Calculated properties

crystal	symmetry	method	result	observed
RbNbS3	Cmc21	r²SCAN	density ρ 3.39 g/cm3; decomposition energy (negative if stable) 9 meV atom⁻¹; cohesive energy (E_coh) 4.49 eV/atom	-
TiNi2Cu intermetallic	I4/mmm, #139	r²SCAN	density ρ 8.07 g/cm3; decomposition energy (negative if stable) 9 meV atom⁻¹; cohesive energy (E_coh) 4.81 eV/atom; N(E_F) 0.43 per eV per atom	-
sodium vanadium oxide NaV2O4	Ama2, #40	r²SCAN+U	density ρ 4.48 g/cm3; decomposition energy (negative if stable) 24 meV atom⁻¹	-
Li3TaO4	C2/m	r²SCAN+rVV10	density ρ 6.09 g/cm3; decomposition energy (negative if stable) -33 meV atom⁻¹; cohesive energy (E_coh) 5.82 eV/atom	-
LaCuAsI	P-3m1, #164	r²SCAN	density ρ 5.84 g/cm3; decomposition energy (negative if stable) 46 meV atom⁻¹; cohesive energy (E_coh) 4.18 eV/atom	-
nickel palladium arsenide NiPdAs	P-62m, #189	r²SCAN	density ρ 9.64 g/cm3; decomposition energy (negative if stable) 27 meV atom⁻¹; cohesive energy (E_coh) 4.18 eV/atom; N(E_F) 0.63 per eV per atom	NiPdAs (majakite): density = 10.5 g/cm³ (calculated from cell, X-ray)
FeF2	Pbcn	r²SCAN+U	density ρ 4.25 g/cm3; decomposition energy (negative if stable) 24 meV atom⁻¹	FeF2 (rutile, P42/mnm): density = 4.28 g/cm³
SrBeSbH	P3m1, #156	r²SCAN	density ρ 4.75 g/cm3; cohesive energy (E_coh) 3.35 eV/atom	-
CeThAsP	I4_1md, #109	r²SCAN	density ρ 7.45 g/cm3; decomposition energy (negative if stable) 21 meV atom⁻¹; cohesive energy (E_coh) 5.77 eV/atom; N(E_F) 0.54 per eV per atom	-
thorium platinum phosphide ThPtP	I4_1md, #109	r²SCAN	density ρ 12.35 g/cm3; cohesive energy (E_coh) 6.48 eV/atom; N(E_F) 0.703 per eV per atom	-
NiCoO2	R-3m	r²SCAN	density ρ 6.73 g/cm3; decomposition energy (negative if stable) 63 meV atom⁻¹; cohesive energy (E_coh) 4.89 eV/atom	-
rubidium auride (RbAu)	Cmcm, #63	PBEsol	density ρ 6.75 g/cm3; N(E_F) 0.04 per eV per atom	RbAu (CsCl type, Pm-3m): density = 6.78 g/cm³
silver aluminum telluride (AgAlTe2)	I-42d, #122	r²SCAN	density ρ 5.27 g/cm3; decomposition energy (negative if stable) -46 meV atom⁻¹; cohesive energy (E_coh) 3.19 eV/atom	-
C15 NbBe2	-	r²SCAN	density ρ 5.29 g/cm3; decomposition energy (negative if stable) 20 meV atom⁻¹; cohesive energy (E_coh) 4.89 eV/atom; N(E_F) 0.46 per eV per atom	density = 5.279 g/cm³ (X-ray density)
magnesium zinc oxide MgZn3O4	Cc, #9	PBEsol	density ρ 4.981 g/cm3; mean nearest-neighbor separation 1.968 Å; lattice constant a 6.487 Å; cell parameter along the b axis 11.24 Å; length of lattice vector c 6.120 Å; β (conventional cell) 121.7 degrees	-
lithium metasilicate (Li2SiO3)	Cc, #9	r²SCAN	density ρ 2.55 g/cm3; decomposition energy (negative if stable) 37 meV atom⁻¹; cohesive energy (E_coh) 5.42 eV/atom	Li2SiO3 (Cmc21): density = 2.52 g/cm³ (298 K)